Computed values

compound & space group & case & functional & remark & result \\
\hline
layered perovskite potassium tetrafluorozincate & - & calculated at 300 K & r²SCAN & - & phonon thermal conductivity 2.1 W m⁻¹ K⁻¹; isotope-pure lattice thermal conductivity (LTC) 2.1 W m⁻¹ K⁻¹; lattice thermal conductivity including grain-boundary scattering (100 nm grains) 1.8 W m⁻¹ K⁻¹; lattice contribution to the thermal diffusivity 0.85 mm²/s; volumetric heat capacity at constant volume 2.47 MJ/(m³ K); heat-capacity-weighted phonon–phonon linewidth in per cent of frequency 7.2 \\
BiSiTe3 & R-3 & holes & HSE06 with spin–orbit coupling & - & thermoelectric power (TEP) at 600 K with doping of 1e+18 per cubic centimetre 372 uV/K; thermoelectric power (TEP) at 600 K with doping of 1e+19 per cubic centimetre 308 uV/K; thermoelectric power (TEP) at 600 K with doping of 1e+20 per cubic centimetre 162 uV/K; thermoelectric power (TEP) at 600 K with doping of 1e+21 per cubic centimetre 51 uV/K \\
CrMoNi8 & P4/m & - & TM & - & average DOS within approximately ±0.4 eV of the Fermi level 1.229 states/eV per atom; ΔH$_{mix}$ relative to MoNi$_4$ (I4/m) and CrNi$_4$ (I4/m) 5.672 meV atom⁻¹ \\
NiPt$_3$ & #139 & - & r²SCAN & In frozen waves, with the same functional and other k-points, the mode nearest to the one at 110 cm⁻¹ lies at 100, so that frequency is doubtful & pressure derivative of the highest mode frequency 2.2 cm-1/GPa; Grüneisen parameter γ$_i$ of the highest-wavenumber mode 2.70; bulk modulus 247 GPa \\